MEAM (force field) gives Fe4Co6MnNi5 [Fmmm, no. 69] a cell volume V (64 atoms) of 723.7 Å³ and a volume per atom of 11.31 Å³.
DFT-HSE06 predicts that Y2Ni4GaGe3 [P-4m2] has a cell volume V (10 atoms) of 157.7 Å³.
rVV10 gives C20H20S2 [P-1, no. 2] a cell volume V (42 atoms) of 392.4 Å³.
DFT-PBEsol predicts that BaCaHfSnO6 [I-4] has a cell volume V of 269.2 Å³ and a number of atoms in the cell of 20.
r²SCAN+SOC predicts that Ta3MoAl2C2 [P3m1, no. 156] has a cell volume V of 112.0 Å³ and a number of atoms in the cell of 8.
rVV10 predicts that C4H4N6Te5 [P21/c, no. 14] has a cell volume V of 1405 Å³, a number of formula units Z of 4 and a volume per atom of 18.49 Å³.
DFT-HSE06 gives CrCoPt2 [P4/mmm, no. 123] (remark: doubtful: the cell isn't fully relaxed) a cell volume V of 57.17 Å³, a number of atoms in the cell of 4 and a volume per atom of 14.29 Å³.
DFT-HSE06 predicts that TiRuFeGe [F-43m, no. 216] has a cell volume V of 204.4 Å³ and a number of atoms in the cell of 16.
DFT-HSE06 gives Cu5Sn [P2/m, no. 10] a cell volume V of 81.61 Å³ and a number of formula units Z of 1.
rVV10 predicts that ordered Sn0.25Ge0.75 [P-4m2, no. 115] has a cell volume V of 110.0 Å³ and a number of atoms in the cell of 4.
r²SCAN+rVV10 predicts that Na2CuPdCl6 [P21/m, no. 11] has a cell volume V (Z = 2) of 469.0 Å³ and a volume per atom of 23.45 Å³.
DFT-PBEsol gives Na2TeCl2Br4 [I4/m] a cell volume V (Z = 2) of 539.5 Å³.
TPSS predicts that CdMg3Se4 [Cm, no. 8] has a cell volume V of 439.7 Å³ and a number of formula units Z of 2.
r²SCAN+rVV10 predicts that Sc2Se3 [Immm] has a cell volume V (10 atoms) of 240.6 Å³.
GFN1-xTB (tight binding) predicts that ordered AlP0.75Sb0.25 [I-42m, no. 121] has a cell volume V of 352.1 Å³, a number of atoms in the cell of 16 and a volume per atom of 22.01 Å³.
PET-OMat-S (machine-learned potential) predicts that In3Al2P3As2 [R3m, no. 160] has a cell volume V (hexagonal axes) of 757.1 Å³ and a number of formula units Z of 3.
PET-MAD-S 1.6 (machine-learned potential) gives Cu2CdSnO4 [C2/m] a cell volume V of 223.2 Å³ and a number of atoms in the cell of 16.
DFT-PBE predicts that C15 TaCr2 has a cell volume V of 332.6 Å³ and a number of formula units Z of 8.
DFT-r2SCAN gives MgCdS2 [P-4m2] a cell volume V of 192.0 Å³ and a number of formula units Z of 2.
DFT-r2SCAN predicts that NaSb3O4Br2 [Amm2, no. 38] has a cell volume V (20 atoms) of 363.2 Å³.
DFT-PBEsol predicts that ScGaAlN3 [P3m1] has a cell volume V (6 atoms) of 57.92 Å³ and a volume per atom of 9.653 Å³.
DFT-r2SCAN predicts that Ba3AsI3 [P21/m] has a cell volume V (Z = 2) of 663.9 Å³ and a volume per atom of 47.42 Å³.
DFT-PBEsol gives BaPbGe2O6 [P4/mmm, no. 123] a cell volume V of 116.9 Å³, a number of formula units Z of 1 and a volume per atom of 11.69 Å³.
r²SCAN+U gives AgFeCrF7 [Cc, no. 9] a cell volume V (Z = 4) of 512.8 Å³.